Computed values

We ran r²SCAN with HSE06 band edges on interstitial Al in calcium ferrite-type MgAl2O4 (Pnma) (in the growth that favours it most) (remark: further charges may be stable) and found that its defect formation energy E^f for a mid-gap Fermi level is 4.43 eV.
We ran r²SCAN with HSE06 band edges on Bi vacancy in CaBi6V4O20 (P-1) (site 2i at 0.35 0.13 0.52, in the growth that favours it most) and found that its defect formation energy E^f for a mid-gap Fermi level is 1.72 eV.
When O on Br's site in PrOBr (P4/nmm) (in the growth that favours it most) is calculated with r²SCAN+rVV10 with HSE06 band edges, the defect formation energy E^f for a mid-gap Fermi level is 1.24 eV.
We ran r²SCAN+rVV10 with HSE06 band edges on Br on Se's site in BiSe2 (C2/m) (site 4i at 0.31 0 0.38, in the growth that favours it most) and found that its defect formation energy E^f for a mid-gap Fermi level is 0.42 eV.
When the point defect Mg_{Al} in cubic ordered AlSb0.125As0.875 (#216) (Wyckoff position 16e (0.13, 0.13, 0.13), at the chemical potential limit most favorable to the defect) is calculated with r²SCAN with HSE06 band edges (remark: further charges may be stable), the defect formation energy E^f for a mid-gap Fermi level is 0.81 eV.
We ran r²SCAN with HSE06 band edges on the point defect V_{Ga} in orthorhombic LaGaOS2 (#57) (growth conditions most conducive to defect formation) and found that its defect formation energy E^f for a mid-gap Fermi level is 0.75 eV.
When the point defect V_{Bi} in tetragonal ErBi2O4Cl (#123) (growth conditions most conducive to defect formation) is calculated with r²SCAN with HSE06 band edges (remark: further charges may be stable), the defect formation energy E^f for a mid-gap Fermi level is 3.77 eV.
When the point defect V_{O} in double perovskite barium dysprosium niobate (growth conditions most conducive to defect formation) is calculated with r²SCAN with HSE06 band edges (remark: further charges may be stable; The perfect crystal gains by a distortion that a defect or a carrier set off in another calculation, so it is probably unstable at 0 K, and these numbers are for the undistorted form), the defect formation energy E^f for a mid-gap Fermi level is -1.67 eV.